Within r2SCAN meta-GGA, Ti$_{2}$Ni$_{2}$IrPdAl$_{2}$ [P$\bar{4}$m2, no. 115] is found to have an energy above the ground-state hull of 29 meV per atom, an atomization energy per atom of 5.39 eV per atom, a Fermi-level density of states of 0.68 per eV per atom, a γ$_{bare}$ of 12.80 mJ/(mol K²), a volumetric mass density of 8.59 g/cc and a ΔH$_{f}$ (incl. SOC) of -0.756 eV per atom.

Within r2SCAN meta-GGA, LaAuSi$_{3}$ [I4mm, no. 107] is found to have an energy above the ground-state hull of 97 meV per atom, an atomization energy per atom of 4.77 eV per atom, a Fermi-level density of states of 0.29 per eV per atom, a γ$_{bare}$ of 3.40 mJ/(mol K²), a volumetric mass density of 7.27 g/cc and a ΔH$_{f}$ (incl. SOC) of -0.516 eV per atom.

Within r²SCAN+rVV10, Ba$_{2}$InZrSe$_{5}$ [Cmc2$_{1}$, no. 36] is found to have an energy above the ground-state hull of 77 meV per atom, an atomization energy per atom of 4.65 eV per atom, a Fermi-level density of states of 0.21 per eV per atom, a γ$_{bare}$ of 4.50 mJ/(mol K²) and a volumetric mass density of 5.62 g/cc.

Ta$_{2}$NbTe$_{2}$Se$_{4}$ [P3m1, no. 156] was studied in r²SCAN+rVV10, where its energy above the ground-state hull equals 37 meV per atom, its atomization energy per atom equals 5.13 eV per atom, its Fermi-level density of states equals 0.44 per eV per atom, its γ$_{bare}$ equals 9.36 mJ/(mol K²), its volumetric mass density equals 7.65 g/cc and its ΔH$_{f}$ (incl. SOC) equals -0.768 eV per atom.

In experiments on Be4B (P4/nmm), the density is 1.94 g/cm³ (tetragonal, theoretical density). Within r2SCAN meta-GGA, Be4B [P4/nmm] is found to have an energy above the ground-state hull of 16 meV per atom, an atomization energy per atom of 4.29 eV per atom, a Fermi-level density of states of 0.09 per eV per atom, a γ$_{bare}$ of 1.05 mJ/(mol K²) and a volumetric mass density of 1.98 g/cc.

InGa3Sn2 [Cmcm] was studied in r2SCAN meta-GGA, where its energy above the ground-state hull equals 105 meV per atom, its atomization energy per atom equals 2.80 eV per atom, its Fermi-level density of states equals 0.42 per eV per atom, its γ$_{bare}$ equals 5.88 mJ/(mol K²), its volumetric mass density equals 6.53 g/cc and its ΔH$_{f}$ (incl. SOC) equals 0.107 eV per atom.

Within r2SCAN meta-GGA, Sc$_{6}$GeSe$_{5}$ [C2/m, no. 12] is found to have an energy above the ground-state hull of 0.0 meV per atom, an atomization energy per atom of 5.11 eV per atom, a Fermi-level density of states of 0.51 per eV per atom, a γ$_{bare}$ of 14.3 mJ/(mol K²) and a volumetric mass density of 4.96 g/cc.

Ag2ICl2 [Immm] was studied in r²SCAN+rVV10, where its energy above the ground-state hull equals 31 meV per atom, its atomization energy per atom equals 2.59 eV per atom, its Fermi-level density of states equals 0.39 per eV per atom, its γ$_{bare}$ equals 4.60 mJ/(mol K²), its volumetric mass density equals 5.27 g/cc and its ΔH$_{f}$ (incl. SOC) equals -0.506 eV per atom.

Mn2TaSi [Fm-3m] was studied in r2SCAN meta-GGA, where its energy above the ground-state hull equals 171 meV per atom, its atomization energy per atom equals 5.04 eV per atom, its Fermi-level density of states equals 0.67 per eV per atom, its γ$_{bare}$ equals 6.28 mJ/(mol K²), its volumetric mass density equals 10.69 g/cc and its ΔH$_{f}$ (incl. SOC) equals -0.268 eV per atom.

Within r2SCAN meta-GGA, Y4SiSe3 [I4/mmm] is found to have an energy above the ground-state hull of 0.0 meV per atom, an atomization energy per atom of 5.43 eV per atom, a Fermi-level density of states of 0.34 per eV per atom, a γ$_{bare}$ of 6.32 mJ/(mol K²) and a volumetric mass density of 5.30 g/cc.

Within r2SCAN meta-GGA, Sc$_{5}$Ga$_{6}$Al [Immm, no. 71] is found to have an energy above the ground-state hull of 105 meV per atom, an atomization energy per atom of 3.96 eV per atom, a Fermi-level density of states of 0.47 per eV per atom, a γ$_{bare}$ of 13.4 mJ/(mol K²) and a volumetric mass density of 5.10 g/cc.

Within r2SCAN meta-GGA, Hf2Rh2Cu2InAl [P-4m2] is found to have an energy above the ground-state hull of 65 meV per atom, an atomization energy per atom of 5.26 eV per atom, a Fermi-level density of states of 0.55 per eV per atom, a γ$_{bare}$ of 10.40 mJ/(mol K²), a volumetric mass density of 10.91 g/cc and a ΔH$_{f}$ (incl. SOC) of -0.589 eV per atom.

Within r2SCAN meta-GGA, Hf$_{6}$FeTe$_{2}$ [P$\bar{6}$2m, no. 189] is found to have an energy above the ground-state hull of 28 meV per atom, an atomization energy per atom of 5.67 eV per atom, a Fermi-level density of states of 0.50 per eV per atom, a γ$_{bare}$ of 10.62 mJ/(mol K²), a volumetric mass density of 12.51 g/cc and a ΔH$_{f}$ (incl. SOC) of -0.401 eV per atom.

La$_{2}$MgRuC [P4/mmm, no. 123] was studied in r2SCAN meta-GGA, where its energy above the ground-state hull equals 74 meV per atom, its atomization energy per atom equals 4.92 eV per atom, its Fermi-level density of states equals 0.52 per eV per atom, its γ$_{bare}$ equals 6.10 mJ/(mol K²) and its volumetric mass density equals 5.97 g/cc.

Within r2SCAN meta-GGA, Y2FePt4Ge3 [P-4m2] is found to have an energy above the ground-state hull of 26 meV per atom, an atomization energy per atom of 5.62 eV per atom, a Fermi-level density of states of 0.40 per eV per atom, a γ$_{bare}$ of 9.4 mJ/(mol K²), a volumetric mass density of 11.28 g/cc and a ΔH$_{f}$ (incl. SOC) of -0.880 eV per atom.

Within r2SCAN meta-GGA, Y$_{2}$AuSi$_{2}$ [C2/m, no. 12] is found to have an energy above the ground-state hull of 42 meV per atom, an atomization energy per atom of 5.07 eV per atom, a Fermi-level density of states of 0.55 per eV per atom, a γ$_{bare}$ of 6.50 mJ/(mol K²), a volumetric mass density of 6.97 g/cc and a ΔH$_{f}$ (incl. SOC) of -0.885 eV per atom.

Fe$_{2}$TaTe$_{3}$ [P2$_{1}$/m, no. 11] was studied in r²SCAN+rVV10, where its energy above the ground-state hull equals 21 meV per atom, its atomization energy per atom equals 4.52 eV per atom, its Fermi-level density of states equals 0.20 per eV per atom, its γ$_{bare}$ equals 2.88 mJ/(mol K²), its volumetric mass density equals 7.83 g/cc and its ΔH$_{f}$ (incl. SOC) equals -0.228 eV per atom.

Within r²SCAN+rVV10, Ba$_{8}$Rh$_{2}$N [C2/m, no. 12] is found to have an energy above the ground-state hull of 57 meV per atom, an atomization energy per atom of 3.37 eV per atom, a Fermi-level density of states of 0.62 per eV per atom, a γ$_{bare}$ of 15.9 mJ/(mol K²) and a volumetric mass density of 4.81 g/cc.

CrPd2Au6 [C2/m] was studied in r2SCAN meta-GGA, where its energy above the ground-state hull equals 0.0 meV per atom, its atomization energy per atom equals 3.69 eV per atom, its Fermi-level density of states equals 0.37 per eV per atom, its γ$_{bare}$ equals 7.83 mJ/(mol K²), its volumetric mass density equals 16.03 g/cc and its ΔH$_{f}$ (incl. SOC) equals -0.118 eV per atom.

Within r2SCAN meta-GGA, ScRhIr2B [P4/mmm] is found to have an energy above the ground-state hull of 51 meV per atom, an atomization energy per atom of 6.73 eV per atom, a Fermi-level density of states of 0.51 per eV per atom, a γ$_{bare}$ of 5.95 mJ/(mol K²), a volumetric mass density of 13 g/cc and a ΔH$_{f}$ (incl. SOC) of -0.731 eV per atom.

Within r2SCAN meta-GGA, ZrRuRhPt [Pmmm, no. 47] is found to have an energy above the ground-state hull of 58 meV per atom, an atomization energy per atom of 6.49 eV per atom, a Fermi-level density of states of 0.87 per eV per atom, a γ$_{bare}$ of 8.16 mJ/(mol K²), a volumetric mass density of 13.15 g/cc and a ΔH$_{f}$ (incl. SOC) of -0.707 eV per atom.

KAgPb$_{2}$ [Cmcm, no. 63] was studied in r2SCAN meta-GGA, where its energy above the ground-state hull equals 32 meV per atom, its atomization energy per atom equals 2.52 eV per atom, its Fermi-level density of states equals 0.24 per eV per atom, its γ$_{bare}$ equals 2.24 mJ/(mol K²), its volumetric mass density equals 7.67 g/cc and its ΔH$_{f}$ (incl. SOC) equals -0.195 eV per atom.

In$_{3}$Ga$_{2}$Bi$_{2}$ [C2/m, no. 12] was studied in r²SCAN+rVV10, where its energy above the ground-state hull equals 86 meV per atom, its atomization energy per atom equals 2.66 eV per atom, its Fermi-level density of states equals 0.41 per eV per atom, its γ$_{bare}$ equals 6.79 mJ/(mol K²), its volumetric mass density equals 7.79 g/cc and its ΔH$_{f}$ (incl. SOC) equals 0.068 eV per atom.

La2AgAu3Si4 [P-4m2] was studied in r2SCAN meta-GGA, where its energy above the ground-state hull equals 38 meV per atom, its atomization energy per atom equals 4.58 eV per atom, its Fermi-level density of states equals 0.28 per eV per atom, its γ$_{bare}$ equals 6.7 mJ/(mol K²), its volumetric mass density equals 9.14 g/cc and its ΔH$_{f}$ (incl. SOC) equals -0.640 eV per atom.

Within r2SCAN meta-GGA, Mg$_{3}$ZnN [Pm$\bar{3}$m, no. 221] is found to have an energy above the ground-state hull of 132 meV per atom, an atomization energy per atom of 2.66 eV per atom, a Fermi-level density of states of 0.32 per eV per atom, a γ$_{bare}$ of 3.80 mJ/(mol K²) and a volumetric mass density of 3.30 g/cc.

Zr$_{9}$Al$_{4}$O$_{3}$ [P6$_{3}$/mmc, no. 194] was studied in r2SCAN meta-GGA, where its energy above the ground-state hull equals 12 meV per atom, its atomization energy per atom equals 6.01 eV per atom, its Fermi-level density of states equals 0.70 per eV per atom, its γ$_{bare}$ equals 26.2 mJ/(mol K²) and its volumetric mass density equals 5.99 g/cc.

Ni4PdPt3 [P4mm] was studied in r2SCAN meta-GGA, where its energy above the ground-state hull equals 24 meV per atom, its atomization energy per atom equals 5.05 eV per atom, its Fermi-level density of states equals 0.92 per eV per atom, its γ$_{bare}$ equals 17.36 mJ/(mol K²), its volumetric mass density equals 14.75 g/cc and its ΔH$_{f}$ (incl. SOC) equals -0.076 eV per atom.

NiRuRh4 [Pmmm] was studied in r2SCAN meta-GGA, where its energy above the ground-state hull equals 52 meV per atom, its atomization energy per atom equals 5.40 eV per atom, its Fermi-level density of states equals 1.18 per eV per atom, its γ$_{bare}$ equals 16.68 mJ/(mol K²) and its volumetric mass density equals 11.91 g/cc.

Within r2SCAN meta-GGA, Hf$_{3}$RuGa$_{3}$ [Cmcm, no. 63] is found to have an energy above the ground-state hull of 74 meV per atom, an atomization energy per atom of 5.42 eV per atom, a Fermi-level density of states of 0.48 per eV per atom, a γ$_{bare}$ of 7.98 mJ/(mol K²), a volumetric mass density of 11.43 g/cc and a ΔH$_{f}$ (incl. SOC) of -0.575 eV per atom.

CuRuO$_{4}$ [P2$_{1}$/c, no. 14] was studied in r2SCAN meta-GGA, where its energy above the ground-state hull equals 36 meV per atom, its atomization energy per atom equals 4.44 eV per atom, its Fermi-level density of states equals 0.55 per eV per atom, its γ$_{bare}$ equals 7.80 mJ/(mol K²) and its volumetric mass density equals 6.26 g/cc.

Within r²SCAN+rVV10, Sn$_{4}$SbAsTe$_{2}$ [P2/m, no. 10] is found to have an energy above the ground-state hull of 45 meV per atom, an atomization energy per atom of 3.22 eV per atom, a Fermi-level density of states of 0.56 per eV per atom, a γ$_{bare}$ of 10.56 mJ/(mol K²), a volumetric mass density of 6.77 g/cc and a ΔH$_{f}$ (incl. SOC) of -0.119 eV per atom.

LuPd$_{5}$P [P4/mmm, no. 123] was studied in r2SCAN meta-GGA, where its energy above the ground-state hull equals 0.0 meV per atom, its atomization energy per atom equals 4.85 eV per atom, its Fermi-level density of states equals 0.26 per eV per atom, its γ$_{bare}$ equals 4.34 mJ/(mol K²) and its volumetric mass density equals 11.02 g/cc.